DFT results

When Au8Al2Ge (space group No. 12) is calculated with r2SCAN, the volume is 17.3 Å³/atom.
When SnSi (space group C2/c) (no spin) is calculated with r2SCAN+rVV10, the volume is 27.5 Å³/atom.
When Cu2IrZn (space group P4/mmm) is calculated with r2SCAN, the volume is 12.6 Å³/atom.
When FrNa2LiCu2P2 (space group No. 12) is calculated with PBEsol, the volume is 23.5 Å³/atom.
When copper germanium telluride (Cu2GeTe3) (space group No. 9) is calculated with PBEsol, the volume is 26.4 Å³/atom.
When W2AlC (space group P63/mmc) is calculated with HSE06, the volume is 13.1 Å³/atom.
We ran PBEsol on Ga2Ge7 (space group No. 166) and found that its volume is 22.5 Å³/atom.
We ran r2SCAN on Sr6MgCu (space group No. 38) and found that its volume is 46.0 Å³/atom.